Crystal  Space group  Functional  Result
tetragonal Ni-Au-Cu compound Ni₂AuCu  P4/mmm  GGA-PBEsol  cell volume V 49.05 Å³; number of atoms in the cell 4
rhombohedral IGZO (InGaZnO₄)  R3m  LDA  unit-cell volume (hexagonal axes, 21 atoms) 238.8 Å³
beta-aluminium telluride  -  r2SCAN+rVV10  cell volume V 1334 Å³; number of formula units Z 8
cubic Ti-Nb compound TiNb₃  Fm3̄m  GGA-PBEsol  volume of the conventional unit cell 275.3 Å³; number of atoms in the cell 16; volume per atom 17.20 Å³
hexagonal niobium ditelluride (NbTe₂)  P6₃/mmc  rev-vdW-DF2  unit cell volume 313.6 Å³; number of atoms in the cell 12
Mg3ZnHg2O6  C2  GGA-PBEsol  volume of the unit cell 323.7 Å³; number of atoms in the cell 24
Ba7Ga4Sb9  Pmmn  r2SCAN+rVV10  volume of the unit cell (Z = 2) 1401 Å³
orthorhombic Ti-Nb compound Ti₃Nb  Cmcm  r²SCAN  unit cell volume 278.6 Å³; number of formula units Z 4
triclinic CsLiAs₂O₆  P1  r²SCAN  conventional cell volume 334.4 Å³; number of formula units Z 2
trigonal neodymium silver chloride NdAgCl₄  P3  r2SCAN+rVV10  volume of the unit cell (18 atoms) 404.8 Å³
orthorhombic cadmium zinc selenide CdZn₂Se₃  Imm2  r2SCAN+rVV10  conventional cell volume 290.9 Å³; number of formula units Z 2
monoclinic lead selenite (PbSeO₃)  P2₁/m  r2SCAN+rVV10  unit-cell volume (10 atoms) 155.4 Å³
hexagonal titanium diselenide (TiSe₂)  P6₃/mmc  rev-vdW-DF2  cell volume (Z = 2) 131.9 Å³
orthorhombic TaWCN  Pmm2  r2SCAN+SOC  unit cell volume 42.40 Å³; number of formula units Z 1; volume per atom 10.60 Å³
trigonal manganese titanium sulfide Mn₂TiS₆  P3̄m1  r2SCAN+rVV10  volume of the unit cell 167.4 Å³; number of formula units Z 1
HgScInSnS6  P2/c  r2SCAN+rVV10  unit cell volume (Z = 8) 1866 Å³
NiAs-type scandium monotelluride  P6₃/mmc  r2SCAN+rVV10  unit cell volume (4 atoms) 101.3 Å³
monoclinic Ge₅SiAsP₅  Cm  r2SCAN+D3(BJ)  conventional cell volume (24 atoms) 514.5 Å³; volume per atom 21.44 Å³
MgHgH3F  Amm2  PBE+D3(BJ)  conventional cell volume (12 atoms) 143.0 Å³
tetragonal ordered Si₀.₈₇₅Sn₀.₁₂₅  I4̄2m  PET-OMAD-S (machine-learned potential)  conventional cell volume 344.1 Å³; number of atoms in the cell 16
tetragonal La-Y-Cu compound La₂YCu₂  P4/mbm  r²SCAN  unit-cell volume 260.6 Å³; number of atoms in the cell 10
monoclinic lithium copper nickel fluoride LiCu₂NiF₇  C2/c  PBE+U  conventional cell volume 540.8 Å³; number of formula units Z 4
orthorhombic erbium bismuth tungsten oxide ErBiW₂O₉  Pnma  LDA  unit cell volume 678.6 Å³; number of formula units Z 4
NaNbSiO5  P21/c  r²SCAN  unit cell volume 391.0 Å³; number of atoms in the cell 32; volume per atom 12.22 Å³